Ni₂Ga₃ (P-3m1) (-1% biaxial strain in the (0001) plane) was studied in GGA-PBEsol, where its electrical resistivity at 300 K equals 7 μΩ·cm.
Li₃In (P4/mmm) was studied in DFT-LDA, where its crystallographic density D_x equals 3.30 g/cm3 and its total DOS at the Fermi energy equals 0.40 per eV per atom.
Within r²SCAN+U, SrGdMoO₄ (Cmc2₁) is found to have a crystallographic density D_x of 6.76 g/cm3 and an energy relative to the most stable decomposition products of 100 meV per atom.
Ba₂ThP₂ (R-3m) was studied in r²SCAN+rVV10, where its crystallographic density D_x equals 5.14 g/cm3, its energy relative to the most stable decomposition products equals 32 meV per atom, its cohesive energy E_c equals 4.88 eV/atom and its total DOS at the Fermi energy equals 0.54 per eV per atom.
MgZn₁₂ (R-3) was studied in r²SCAN, where its net spin moment equals 0.0 μ_B/atom.
Within GLLB-SC, orthorhombic CsSnBr3 (Pnma) is found to have a calculated ΔE_g (smallest vertical gap minus band gap, GLLB-SC) of 0.00 eV.
Within r²SCAN, FeS (P321) is found to have a net spin moment of 0.0 μ_B/atom.
Within GGA-PBE, YFeNi (P4/nmm) is found to have a formation energy of 0.0 eV/atom.